DFT results

Compound; Symmetry; System; Theory; Frequency below which heat is carried in 100 nm grains (50%) [cm-1]; Frequency below which heat is carried in 100 nm grains (90%) [cm-1]
high-pressure cubic palladium difluoride; -; at T = 300 K; r2SCAN; 85; 166
AuInS; P21/c; at 600 K; r2SCAN; 39; 97
tetragonal Mg₁₄NiVO₁₆; P4/mmm, no. 123; at T = 600 K; r²SCAN+U; 159; 384
orthorhombic LiMnFeO₄; Imma, no. 74; at T = 300 K; r²SCAN+U; 109; 266